{"formula": "Sr3LaB24", "sg": "#65", "xc": "r²SCAN", "nearest-neighbour B–B distance [angstrom]": 1.69, "closest Sr–B contact distance [angstrom]": 3.06, "closest La–B contact distance [angstrom]": 3.07}
{"formula": "rhombohedral BaTiO3", "sg": "R3m", "case": "neutral Ba vacancy, Ba-rich", "xc": "r²SCAN", "formation energy before relaxation [eV]": 10.64, "total magnetic moment change ΔM [Bohr magnetons]": 0.0}
{"formula": "iron(II) dithionate (FeS2O6)", "sg": "#2", "case": "300 K", "xc": "r2SCAN+U", "CV per unit volume [MJ/(m³ K)]": 1.93}
{"formula": "non-crystalline Si-C-H (33 at.% C and 8 at.% H, balance Si, mass density 2.323 g cm⁻³)", "xc": "r2SCAN+rVV10", "remark": "a learned potential made the glass", "Young's modulus of elasticity [GPa]": 145.149, "average bond length [angstrom]": 2.041, "ΔE_form [eV atom⁻¹]": 0.245, "pressure P [GPa]": -4.264}
{"formula": "K2PmSmSe4", "sg": "P2/m", "xc": "r2SCAN+rVV10", "ΔE(VB1–VB2) [eV]": 0.00}
{"formula": "C16H10ZnN4S4", "sg": "#5", "case": "(010) biaxial strain, ε = -1%", "xc": "MACE-MPA-0+D3(BJ) (machine-learned potential)", "remark": "doubtful: it relaxed to a cell whose proportions differ from the given one's by over 8%", "strain energy [meV per atom]": 0.132, "average in-plane stress (tensile positive) [GPa]": -0.196}
{"formula": "Ni2PtSe4", "sg": "P-1", "xc": "r²SCAN", "volume [Å^3/atom]": 18.3}
{"formula": "Na5PaO5", "sg": "#12", "xc": "r²SCAN", "formation energy per atom [eV atom⁻¹]": -2.41}
{"formula": "V6Fe5Ru", "sg": "#71", "xc": "r²SCAN", "average volume of vanadium atoms by Bader partitioning [Å^3]": 10.4, "average volume of iron atoms by Bader partitioning [Å^3]": 14.2, "average volume of ruthenium atoms by Bader partitioning [Å^3]": 18.8}
{"formula": "NbSi2(10-10) [P6_222] on top of K2PtCl4(111) [P4/mmm]", "xc": "r2SCAN+rVV10 with HSE06 band edges", "remark": "this method failed a lab check: a barrier's change between two metals on one substrate", "n-type Schottky barrier [eV]": 0.980, "p-type Schottky barrier [eV]": 2.09}
{"formula": "Zn4B6O12Se", "sg": "#217", "case": "CB electrons", "xc": "r2SCAN + SOC", "S (300 K, doping 1e+18 cm⁻³) [μV/K]": -398, "S (300 K, doping 1e+19 cm⁻³) [μV/K]": -208, "S (300 K, doping 1e+20 cm⁻³) [μV/K]": -66}
{"formula": "InAlTe2", "sg": "#12", "xc": "GGA-PBEsol", "me* [mₑ]": 0.27}
{"formula": "Hf2AgZn6", "sg": "#191", "xc": "r²SCAN", "resistivity–mean free path product along the worst axis [×10⁻¹⁶ Ω m²]": 22.9}
{"formula": "LaCuGa", "sg": "Pnma", "xc": "r²SCAN", "closest Cu–Ga contact distance [angstrom]": 2.54, "closest La–Cu contact distance [angstrom]": 3.03}
{"formula": "ScTi3N4", "sg": "Cmmm", "xc": "PBEsol with the coupling to phonons", "electronic heat capacity coefficient γel [mJ/(mol K²)]": 11.04}
{"formula": "SrPtSi", "sg": "#198", "case": "(100) surface", "xc": "r²SCAN", "surface energy per unit area [J/m^2]": 1.26}
{"formula": "ytterbium oxychloride (YbOCl)", "sg": "#166", "case": "600 K", "xc": "r2SCAN+rVV10", "median phonon mean free path for heat conduction [nm]": 22, "median group velocity of heat-carrying phonons [km/s]": 2.4, "median relaxation time of heat-carrying phonons [ps]": 8.8}
{"formula": "K3VO3S", "sg": "#11", "case": "Mn_{V}", "xc": "r2SCAN with HSE06 band edges", "remark": "further charges may be stable", "full width at half maximum of the emission band at 300 K for hole capture at charge -1 [eV]": 0.65}
{"formula": "SrAu5Si2Bi", "sg": "P4/mmm", "xc": "r²SCAN", "bismuth electric field gradient (Vzz) [×10²¹ V/m²]": 18.6, "asymmetry parameter of the electric field gradient at Bi": 0.00, "magnitude of CQ(Bi) [MHz]": 190, "highest-frequency Bi NQR line [MHz]": 31.6}
{"formula": "Ca5Y", "sg": "P4/mmm", "xc": "r²SCAN", "Fermi-level DOS projected onto Ca 3d orbitals (per eV per Ca atom)": 0.72, "Fermi-level DOS projected onto Y 4d orbitals (per eV per Y atom)": 1.21}
{"formula": "MgZn2-type YTc2", "case": "(10-12) surface", "xc": "r2SCAN+rVV10", "work function [eV]": 3.34}
{"formula": "brookite (titania)", "case": "S_{O}, 8c (0.18, 0.51, 0.35)", "xc": "DD-RSH-CAM", "remark": "further charges may be stable", "transition level ε(4+/0) measured from the VBM [eV]": 3.05, "transition level ε(4+/0) measured down from the CBM [eV]": 1.63}
{"formula": "PtMn", "sg": "P4/mmm", "xc": "MS-PBEl", "remark": "doubtful: the run may have ended in a false, metastable or unconverged electronic or spin state", "N(E) within ~0.4 eV of EF [states/eV per atom]": 0.428, "largest local magnetic moment (spin contribution) [Bohr magnetons]": 3.798, "experiment": "ordered moment 4.3 μB (tetragonal, for Mn, 290 K)"}
{"formula": "La6Ir3As", "sg": "#11", "xc": "r²SCAN", "resistivity–mean free path product along the worst axis [×10⁻¹⁶ Ω m²]": 62.2}
{"formula": "Pd2Te3", "sg": "#59", "xc": "r2SCAN+rVV10", "volume [Å^3/atom]": 28.6}
{"formula": "MnFeAl2", "sg": "#123", "xc": "r²SCAN", "ρλ [10⁻¹⁶ Ω m²]": 16.9, "ρλ figure of merit along the optimum axis [10⁻¹⁶ Ω m²]": 16.7, "ρ0λ along the worst transport axis [10⁻¹⁶ Ω m²]": 17.0, "spin polarization of the current (negative for minority spin) [%]": 0.00}
{"formula": "KBiTe2", "sg": "#166", "case": "(10-10) surface, 5.2-Å-thick slab", "xc": "DFT-LDA", "computed bandgap energy [eV]": 0.00}
{"formula": "MgPtSi", "sg": "#62", "xc": "r²SCAN", "CIELAB lightness": 80, "CIELAB a*": 1, "CIELAB b*": 17, "chroma C*": 17}
{"formula": "In2TeSe4", "sg": "#87", "xc": "r2SCAN + SOC", "undoped thermopower at 900 K with ∇T along a [μV/K]": -674, "undoped c-axis Seebeck coefficient at 900 K [μV/K]": -851}
{"formula": "Sc3In2Se6", "sg": "C2/m", "xc": "r2SCAN+rVV10", "compression modulus [GPa]": 45}
{"formula": "SrZnGe3", "sg": "#107", "xc": "r²SCAN", "formation energy per atom [eV atom⁻¹]": -0.29}
{"formula": "Rb3Pb2NiF9", "sg": "#164", "xc": "r2SCAN+U", "magnetic moment per atom [μB/atom]": 0.00}